{"compound": "trigonal In2AgSn2", "space_group": "P3m1, trigonal", "method": "BLYP", "volume [Å³ per atom]": 30.8}
{"compound": "tetragonal MgZr2Pt", "space_group": "P4mm, tetragonal", "method": "DFT (r2SCAN)", "plasma frequency [eV]": 4.29, "rms Fermi velocity [×10⁵ m/s]": 5.45, "resistivity times mean free path [×10⁻¹⁶ Ω m²]": 15.2, "lowest plasma frequency [eV]": 3.37, "highest plasma frequency [eV]": 4.69, "resistivity times mean free path along best axis [×10⁻¹⁶ Ω m²]": 12.8}
{"compound": "tetragonal SrMo2Si2C", "space_group": "P4/mmm, tetragonal", "system": "shear strain of +2.4% between the [100] and [001] directions", "method": "PET-OMAD-S (machine-learned potential)", "lowest optical phonon at the zone centre (negative if imaginary) [cm⁻¹]": 141.4}
{"compound": "Ba2CN2Br2", "space_group": "C2/m", "method": "DFT (PBEsol)", "volume [Å³ per atom]": 25.8}
{"compound": "Ruddlesden–Popper NaPrTiO4(001) surface", "system": "top layer Na, then O, from the bulk band edges", "method": "hybrid DFT (HSE06)", "remark": "4f levels left out", "surface electron affinity [eV]": 1.54}
{"compound": "cubic ZrCo2Ga", "space_group": "Fm-3m, cubic", "system": "lattice parameters set to ZrPd2Ga values", "method": "PBEsol+DMFT", "largest lasting moment of a d shell in the paramagnet [μB]": 0.644, "largest instantaneous moment of a d shell [μB]": 1.546, "mass enhancement of the quasiparticles": 2.492}
{"compound": "orthorhombic Ca3WN4", "space_group": "Pmn21, orthorhombic", "method": "DFT (r2SCAN)", "energy above hull [meV/atom]": 0.0, "cohesive energy [eV/atom]": 5.45, "density [g/cm³]": 4.54, "formation energy with spin-orbit coupling [eV/atom]": -1.272}
{"compound": "rhombohedral CdGa4ON4", "space_group": "R3m, rhombohedral", "method": "DFT (r2SCAN)", "formation energy [eV per atom]": -0.73}
{"compound": "wurtzite magnesium selenide(21-30) surface", "space_group": "P63mc, hexagonal", "method": "DFT (r2SCAN)", "surface energy [J/m²]": 0.52}
{"compound": "tetragonal NiPt4", "space_group": "I4/m, tetragonal", "method": "DFT (r2SCAN)", "largest atomic moment [μB]": 1.05, "magnetisation [T]": 0.40, "size of the spin polarisation at Fermi level [%]": 43, "lead of parallel spins over the best other order [meV per magnetic atom]": 31}
{"compound": "cubic GaSb(110)/chalcopyrite CuAlTe2(110) interface", "method": "r2SCAN+rVV10 with dielectric-dependent hybrid r2SCAN band edges", "valence offset (film less substrate) [eV]": 0.71}
{"compound": "monoclinic Na2SmSbS4", "space_group": "P2/m, monoclinic", "method": "DFT (r2SCAN)", "volume [Å³ per atom]": 23.3}
{"compound": "monoclinic Ca2YIrO6", "space_group": "P21/c, monoclinic", "method": "DFT (r2SCAN)", "remark": "has imaginary modes; without LO-TO splitting", "highest zone-center phonon [cm⁻¹]": 743}
{"compound": "monoclinic hafnium(IV) oxide", "space_group": "P21/c, monoclinic", "system": "defect pair of a Si atom occupying a Hf lattice site and a La atom occupying a Hf lattice site", "method": "PBE0", "remark": "some electrons of La_Hf–Si_Hf(-3) may be the host's own; some electrons of Si_Hf(-2) may be the host's own", "binding energy (positive if they attract) (La_Hf(-1) + Si_Hf(-2) → La_Hf–Si_Hf(-3)) [eV]": 0.03}
{"compound": "orthorhombic MnAs3O9", "space_group": "C2221, orthorhombic", "method": "r2SCAN+U", "field gradient Vzz (Mn) [×10²¹ V/m²]": -5.87, "field gradient's asymmetry (Mn)": 0.21, "quadrupole coupling size (Mn) [MHz]": 46.8, "highest NQR line (Mn) [MHz]": 13.9}
{"compound": "monoclinic TiTa2NbC4", "space_group": "P2/m, monoclinic", "method": "DFT (r2SCAN)", "field gradient Vzz (Ti) [×10²¹ V/m²]": -0.29, "field gradient's asymmetry (Ti)": 0.95, "quadrupole coupling size (Ti) [MHz]": 1.71, "highest NQR line (Ti) [MHz]": 0.331, "field gradient Vzz (Nb) [×10²¹ V/m²]": -1.06, "field gradient's asymmetry (Nb)": 0.31}
{"compound": "MgZnTe2", "space_group": "P3m1", "system": "holes", "method": "r2SCAN + spin-orbit coupling", "highest power factor over relaxation time (with a coefficient of at least 100 microvolt per K, 300 K) [×10¹⁰ W/(m K² s)]": 5.7}
{"compound": "monoclinic Ba2CaAl2P4", "space_group": "C2/m, monoclinic", "system": "Li atom occupying a Ca lattice site, in the growth environment that most promotes this defect", "method": "r2SCAN+rVV10 with HSE06 band edges", "formation energy with Fermi level at valence band top (charge +1) [eV]": 1.31, "formation energy with Fermi level at valence band top (charge -1) [eV]": 1.69}
{"compound": "C10H18N8O14U", "space_group": "P-1", "method": "r2SCAN+rVV10 shifted to the HSE06 gap", "refractive index at long wavelengths": 1.66, "electronic permittivity": 2.77, "refractive index at 589 nm": 1.69, "birefringence at long wavelengths": 0.176, "birefringence at 589 nm": 0.192, "Abbe number": 34}
{"compound": "hexagonal WC(10-11) on orthorhombic GeSe(100)", "method": "r2SCAN+rVV10", "remark": "this method failed a lab check: work of separation", "work of separation [J/m²]": 2.38}
{"compound": "P42/mnm TiO2(110) on Pa-3 MgSe2(110), fit 2", "method": "r2SCAN+rVV10", "work of separation [J/m²]": 1.20, "shortest distance across [Å]": 1.97, "interface dipole [eV]": -0.0152}
{"compound": "rhombohedral RhTi3Se6", "space_group": "R-3, rhombohedral", "method": "DFT (r2SCAN)", "elastic constant (C11) [GPa]": 138, "elastic constant (C12) [GPa]": 38.1, "elastic constant (C13) [GPa]": 44.6, "elastic constant (C33) [GPa]": 125, "elastic constant (C44) [GPa]": 51.2, "elastic constant (C14) [GPa]": -1.2}
{"compound": "orthorhombic SrAu2SiTe4", "space_group": "I222, orthorhombic", "method": "r2SCAN shifted to the HSE06 gap + spin-orbit coupling", "calculated onset above band gap [eV]": 1.10, "onset of direct absorption at 10 per μm [eV]": 2.14, "direct absorption at 589 nm [per μm]": 8.8, "efficiency of an ideal solar cell 0.5 μm thick by direct absorption [%]": 6.2}
{"compound": "tilasite (CaMg(AsO4)F)", "system": "As vacancy defect", "method": "r2SCAN with HSE06 band edges", "unpaired electrons (charge +2)": 1, "unpaired electrons (charge +1)": 0.00, "unpaired electrons (charge 0)": 1, "unpaired electrons (charge -1)": 0.00, "unpaired electrons (charge -2)": 1}
{"compound": "tetragonal RhNiCu3Al5", "space_group": "P4mm, tetragonal", "system": "biaxially strained by +2% in the (100) plane", "method": "AM05", "density of states within about 0.2 eV of the Fermi level [states/eV per atom]": 0.309}
{"compound": "trigonal BiPdSbO6", "space_group": "P312, trigonal", "system": "p-type carriers", "method": "HSE06 + spin-orbit coupling", "highest power factor over relaxation time (300 K) [×10¹⁰ W/(m K² s)]": 12, "highest power factor over relaxation time (600 K) [×10¹⁰ W/(m K² s)]": 32, "highest power factor over relaxation time (900 K) [×10¹⁰ W/(m K² s)]": 47}
{"compound": "orthorhombic Cd2MgSe2Te", "space_group": "Imm2, orthorhombic", "method": "MS2", "hole mass (harmonic mean over directions) [m_e]": 0.319}
{"compound": "monoclinic C10H12CuN2O8S2", "space_group": "P21/c, monoclinic", "method": "r2SCAN+rVV10", "electron mass within layers [m_e]": 18, "electron density of states mass [m_e]": 12, "effective density of conduction states at 300 K [per cm³]": 9.9e+20, "distance to the next conduction band of its spin [eV]": 0.00, "distance to the conduction bottom of the other spin [eV]": 1.36, "hole mass [m_e]": 9.8}
{"compound": "2H-molybdenum(IV) telluride", "method": "r2SCAN+rVV10", "mean Bader charge (Mo) [e]": 0.68, "mean Bader charge (Te) [e]": -0.34}
{"compound": "nowackiite (Cu6Zn3As4S12)", "system": "Zn on the Cu site, 9b site (0.04, 0.59, 0)", "method": "r2SCAN with HSE06 band edges", "remark": "further charges may be stable", "emission width at 300 K (hole capture at charge -1) [eV]": 0.29}
{"compound": "tetragonal CaMgZn2In", "space_group": "I-4m2, tetragonal", "method": "hybrid DFT (HSE06)", "calculated band gap [eV]": 0.00}
{"compound": "monoclinic CaGe4O9(100) surface", "space_group": "C2, monoclinic", "method": "DFT (r2SCAN)", "surface energy [J/m²]": 1.16}